First-principles data

iron indium fluoride FeInF$_6$ [R$\bar{3}$, #148] by r2SCAN+U -> √⟨u_c²⟩ of Fe at 298 K 0.081 angstrom, square root of the mean-square displacement (MSD) of Fe along an axis normal to c at 298 K 0.088 angstrom, √⟨u_c²⟩ of In at 298 K 0.082 angstrom, square root of the mean-square displacement (MSD) of In along an axis normal to c at 298 K 0.089 angstrom, √⟨u_c²⟩ of F at 298 K 0.123 angstrom, square root of the mean-square displacement (MSD) of F along an axis normal to c at 298 K 0.119 angstrom
Cu$_2$HgSiTe$_2$S$_2$ [C2, #5] by r2SCAN shifted to the HSE06 gap -> calculated absorption onset energy minus bandgap 0.10 eV, absorption threshold for vertical transitions at α = 10 μm⁻¹ 2.08 eV, α$_{dir}$(589 nm) 11 per μm, ideal solar cell efficiency for a 0.5 μm thick absorber with direct absorption only 28.7 %
SrTeS3 [Pna21] by r2SCAN+rVV10 -> hole effective mass along [010] 0.44 m_e, hole mass parallel to the c-axis 0.51 m_e, hole effective mass along a 0.61 m_e
manganese aluminum telluride MnAl$_2$Te$_4$ [I$\bar{4}$2m, #121], +3.38% shear strain between [001] and [110] by LDA -> net magnetic moment μ 0.00 Bohr magnetons per atom